r²SCAN+rVV10 gives tetragonal CuScTe2 (copper scandium telluride) (P-42_1m) an average partial charge on copper by Bader partitioning of 0.22 e, an average partial charge on scandium by Bader partitioning of 1.67 e and an average partial charge on tellurium by Bader partitioning of -0.95 e.

r²SCAN+rVV10 gives orthorhombic Sb1 Se3 Ti1 (Pnma) an average partial charge on titanium by Bader partitioning of 1.58 e, an average partial charge on antimony by Bader partitioning of 0.99 e and an average partial charge on selenium by Bader partitioning of -0.86 e.

r²SCAN+rVV10 predicts that alpha-beryllium bromide has an average partial charge on beryllium by Bader partitioning of 1.69 e and an average partial charge on bromine by Bader partitioning of -0.84 e.

r²SCAN gives Pd13Al5 (C2/m) an average partial charge on palladium by Bader partitioning of -0.73 e and an average partial charge on aluminum by Bader partitioning of 1.90 e.

r²SCAN+rVV10 gives monoclinic C12H12Cl2N4O4Pd (Cc) an average partial charge on palladium by Bader partitioning of 0.69 e, an average partial charge on carbon by Bader partitioning of 0.11 e, an average partial charge on oxygen by Bader partitioning of -0.50 e, an average partial charge on nitrogen by Bader partitioning of -0.40 e, an average partial charge on hydrogen by Bader partitioning of 0.23 e and an average partial charge on chlorine by Bader partitioning of -0.57 e.

r²SCAN+U predicts that monoclinic Fe2 O11 Te4 (P2_1/c) has an average partial charge on iron by Bader partitioning of 1.96 e, an average partial charge on tellurium by Bader partitioning of 2.41 e and an average partial charge on oxygen by Bader partitioning of -1.23 e.